{"formula": "GePtS2Se2", "sg": "Imm2", "xc": "evGW@r2SCAN", "calculated band-gap energy [eV]": 1.28}
{"formula": "ZrCo4Pt", "sg": "F-43m", "xc": "hybrid DFT (HSE06)", "calculated band-gap energy [eV]": 0.00}
{"formula": "KNaMgH4", "sg": "Cmcm", "xc": "DFT (r2SCAN)", "average K Bader charge [e]": 0.77, "average Na Bader charge [e]": 0.87, "average Mg Bader charge [e]": 1.65, "average H Bader charge [e]": -0.82}
{"formula": "TaCrB", "sg": "Pnma, No. 62", "xc": "DFT (r2SCAN)", "second-order elastic constant C44 [GPa]": 219, "second-order elastic constant C55 [GPa]": 181, "second-order elastic constant C66 [GPa]": 238}
{"formula": "Ba3Pd3Ga8", "sg": "Immm, No. 71", "xc": "DFT (r2SCAN)", "Ba 5d PDOS at E_F (states/eV/Ba atom)": 0.27, "Pd 4d PDOS at E_F (states/eV/Pd atom)": 0.12, "Ga 4s PDOS at E_F (states/eV/Ga atom)": 0.035, "Ga 4p PDOS at E_F (states/eV/Ga atom)": 0.24}
{"formula": "BaMo3O10", "sg": "P21/c", "case": "Ta on Mo's site, site 4e at 0.33 0.65 0.63, in the growth that favours it most", "xc": "r2SCAN with HSE06 band edges", "remark": "further charges may be stable", "formation energy at the VBM for charge state 0 [eV]": 2.21, "formation energy at the VBM for charge state -1 [eV]": 3.56}
{"formula": "CrMoF6", "sg": "R-3, No. 148", "xc": "r2SCAN+U shifted to the HSE06 gap", "direct absorption onset at α = 1 μm⁻¹ [eV]": 4.21, "calculated absorption edge offset above E_g [eV]": 1.02, "direct absorption onset at α = 10 μm⁻¹ [eV]": 4.60, "direct absorption coefficient at 589 nm [per μm]": 0.00, "maximum theoretical PV efficiency for a 0.5-micrometer-thick absorber (direct absorption only) [%]": 0.0}
{"formula": "Cu2VO3(AsO4)", "sg": "Cm", "xc": "r2SCAN shifted to the HSE06 gap", "direct absorption onset at α = 1 μm⁻¹ [eV]": 3.63, "calculated absorption edge offset above E_g [eV]": 0.00, "direct absorption onset at α = 10 μm⁻¹ [eV]": 3.95, "direct absorption coefficient at 589 nm [per μm]": 0.00, "maximum theoretical PV efficiency for a 0.5-micrometer-thick absorber (direct absorption only) [%]": 0.8}
{"formula": "HfTi4Os", "sg": "C2/m, No. 12", "xc": "DFT (r2SCAN)", "Hf 5d PDOS at E_F (states/eV/Hf atom)": 0.47, "Ti 3d PDOS at E_F (states/eV/Ti atom)": 0.83, "Os 5d PDOS at E_F (states/eV/Os atom)": 0.12}
{"formula": "MgMnZn6", "sg": "Pmm2, No. 25", "xc": "DFT (r2SCAN)", "volume dependence of the magnetic moment, ∂ln m/∂ln V": 0.45, "bulk modulus [GPa]": 76.4}
{"formula": "Nb2Te4O13", "sg": "P-1, No. 2", "xc": "DFT (r2SCAN)", "electron effective mass in a direction tilted 18 degrees from the a axis [m_e]": 1.5, "electron mass 11° off the [111] direction [m_e]": 3.0}
{"formula": "PdS2 on InSe", "xc": "r2SCAN+rVV10", "binding energy per unit area [meV Å⁻²]": 13.34, "van der Waals gap [Å]": 3.316, "interfacial dipole shift [eV]": -0.001}
{"formula": "SiGe (Ge content 93.75%)/Si0.375Ge0.5625Sn0.0625 heterojunction, coherently strained to (110)-oriented Ge", "xc": "HSE06 + SOC", "CBO (second layer − the first layer) [eV]": -0.015, "VBO (first layer − the second layer) [eV]": 0.134, "calculated band gap of the first layer [eV]": 0.740, "calculated band gap of the second layer [eV]": 0.859}
{"formula": "NiAlCrO4", "sg": "P4122, No. 91", "case": "for T = 600 K", "xc": "r2SCAN+U", "frequency at which the normalised accumulated lattice thermal conductivity reaches 50% [1/cm]": 89, "frequency at which the normalised accumulated lattice thermal conductivity reaches 90% [1/cm]": 162}
{"formula": "BaAg2SnSe3S", "sg": "P1", "xc": "r2SCAN+rVV10", "average volume of silver atoms by Bader partitioning [Å³]": 22.4, "average volume of barium atoms by Bader partitioning [Å³]": 27.4, "average volume of tin atoms by Bader partitioning [Å³]": 19.0, "average volume of selenium atoms by Bader partitioning [Å³]": 32.1, "average volume of sulfur atoms by Bader partitioning [Å³]": 28.8}
{"formula": "Ca2YIrO6", "sg": "P21/c, No. 14", "case": "(0 1 0) face, terminated by O over O and Ca", "xc": "DFT (r2SCAN)", "local magnetic moment of the topmost Ir atoms [μ_B]": 0.74}